cubic AgCu3I4 in P-43m; vdW-DF; energy of mixing ΔE_mix (reference states: CuI and AgI, both in space group F-43m) 6.376 meV/atom
trigonal Mo2TiC2 in P-3m1; r2SCAN; E_f -0.5 eV per atom
tetragonal TiScN2 in P4/nmm, superlattice with a 2 + 2 repeat; PBEsol; ab-plane electron-phonon resistivity at room temperature 30.30 micro-ohm cm; c-axis electron-phonon resistivity at room temperature 98.03 micro-ohm cm; e-ph coupling constant 0.608; electronic mean free path at room temperature 4.394 nm
cubic Ca4S3O in Pm-3m; revPBE+D3(BJ); directionally averaged hole effective mass (harmonic mean) 0.784 m_0; G_Hill 47.77 GPa; E_VRH 115.7 GPa; ν (Hill average) 0.211; isotropic aggregate VP 6.853 km/s; shear sound speed (polycrystalline) 4.146 km/s
orthorhombic Si2As2O in Cmc21; PBE; directionally averaged hole effective mass (harmonic mean) 0.735 m_0; G_Hill 28.92 GPa; E_VRH 66.85 GPa; ν (Hill average) 0.156; isotropic aggregate VP 4.494 km/s
cubic RhFe3 in Pm-3m; r2SCAN; E_f 0.0 eV per atom
cubic lithium arsenide in Fm-3m; GW (G₀W₀@PBE); computed energy gap 1.9 eV
tetragonal AlMgGe in P4/nmm; r2SCAN; V/N 19 A^3/atom